First-principles data

## CrGaMnN [P-3m1]
r2SCAN results
resistivity times mean free path along worst axis: 36.2 ×10⁻¹⁶ Ω m²

## As4MgSi2Zn [I-4]
r2SCAN results
mean on site force constant (Mg): 109 N/m
mean on site force constant (Zn): 91 N/m
mean on site force constant (Si): 207 N/m
mean on site force constant (As): 172 N/m

## AgMnO2 [C2/m]
r2SCAN+U results
shear modulus: 36.0 GPa
Young's modulus: 98.3 GPa
Poisson ratio: 0.37
density: 6.42 g/cm³
hydrostatic bulk modulus: 109 GPa
universal anisotropy index: 7.3

## CuPrSe2 [P21/c]
r2SCAN results
electron mass (at 15° from [101]): 0.25 m_e
electron mass (along b): 0.28 m_e
electron mass (at 19° from [10−1]): 1.2 m_e

## NSr [C2/m], (0 0 1) facet, 19.9 Å film
BEEF-vdW results
calculated band gap: 0.0 eV

## Cs3F9SrZn2 [P-3m1]
r2SCAN results
field gradient Vzz (Sr): -1.87 ×10²¹ V/m²
field gradient's asymmetry (Sr): 0.00
quadrupole coupling size (Sr): 13.8 MHz
highest NQR line (Sr): 2.30 MHz
field gradient Vzz (Zn): 0.34 ×10²¹ V/m²
field gradient's asymmetry (Zn): 0.00

## AsCuIn2Te2 [Imm2]
r2SCAN+rVV10 results
formation energy: -0.3 eV per atom

## cubic CsSnBr3 [Pm-3m]
r2SCAN+rVV10 results
bulk modulus: 24 GPa